First-principles data

When C1 Ga1 Ta1 Ti1 in P6̄m2 is calculated with r2SCAN, the Im ε_inter at ħω = 3 eV is 16 and the Im ε_inter at ħω = 5 eV is 15.

When SrRuIn4 in Cmcm is calculated with r2SCAN, the Im ε_inter at ħω = 0.5 eV is 93, the Im ε_inter at ħω = 0.75 eV is 59, the Im ε_inter at ħω = 1 eV is 39, the Im ε_inter at ħω = 1.25 eV is 28, the Im ε_inter at ħω = 1.5 eV is 22 and the Im ε_inter at ħω = 2 eV is 18.

We ran r2SCAN on Cr1 Ga1 Mn1 Rh1 in F4̄3m and found that its Im ε_inter at ħω = 3 eV is 17 and its Im ε_inter at ħω = 5 eV is 8.7.

We ran r2SCAN on Ca2Pt4CuGa3 in P-4m2 and found that its Im ε_inter at ħω = 3 eV is 8.9 and its Im ε_inter at ħω = 5 eV is 5.7.

We ran r2SCAN on Al1 Ta1 Y1 in P4/nmm and found that its Im ε_inter at ħω = 0.5 eV is 48, its Im ε_inter at ħω = 0.75 eV is 38, its Im ε_inter at ħω = 1 eV is 30, its Im ε_inter at ħω = 1.25 eV is 29, its Im ε_inter at ħω = 1.5 eV is 22 and its Im ε_inter at ħω = 2 eV is 16.

We ran r2SCAN on Rh3 V1 Zn2 in Cmmm and found that its Im ε_inter at ħω = 0.5 eV is 54, its Im ε_inter at ħω = 0.75 eV is 37, its Im ε_inter at ħω = 1 eV is 34, its Im ε_inter at ħω = 1.25 eV is 27, its Im ε_inter at ħω = 1.5 eV is 28 and its Im ε_inter at ħω = 2 eV is 33.

When As2 Cu1 La2 O2 Rh1 in P4̄m2 is calculated with r2SCAN, the Im ε_inter at ħω = 0.5 eV is 11, the Im ε_inter at ħω = 0.75 eV is 4.7, the Im ε_inter at ħω = 1 eV is 6.2, the Im ε_inter at ħω = 1.25 eV is 3.8, the Im ε_inter at ħω = 1.5 eV is 1.5 and the Im ε_inter at ħω = 2 eV is 5.1.

We ran r2SCAN on Rh2GeP in P21/c and found that its Im ε_inter at ħω = 0.5 eV is 14, its Im ε_inter at ħω = 0.75 eV is 17, its Im ε_inter at ħω = 1 eV is 11, its Im ε_inter at ħω = 1.25 eV is 12, its Im ε_inter at ħω = 1.5 eV is 14 and its Im ε_inter at ħω = 2 eV is 23.

When PrSi in Pnma is calculated with r2SCAN, the Im ε_inter at ħω = 3 eV is 14 and the Im ε_inter at ħω = 5 eV is 11.

We ran r2SCAN on silver arsenide in I4/mmm and found that its Im ε_inter at ħω = 0.5 eV is 45, its Im ε_inter at ħω = 0.75 eV is 49, its Im ε_inter at ħω = 1 eV is 32, its Im ε_inter at ħω = 1.25 eV is 26, its Im ε_inter at ħω = 1.5 eV is 22 and its Im ε_inter at ħω = 2 eV is 17.

We ran r²SCAN+rVV10 on Bi2 Ca1 Hf1 in R3m and found that its Im ε_inter at ħω = 0.5 eV is 10, its Im ε_inter at ħω = 0.75 eV is 11, its Im ε_inter at ħω = 1 eV is 24, its Im ε_inter at ħω = 1.25 eV is 21, its Im ε_inter at ħω = 1.5 eV is 16 and its Im ε_inter at ħω = 2 eV is 9.0.

When Au1 Mg3 Rh2 in P4/mmm is calculated with r2SCAN, the Im ε_inter at ħω = 3 eV is 8.8 and the Im ε_inter at ħω = 5 eV is 4.3.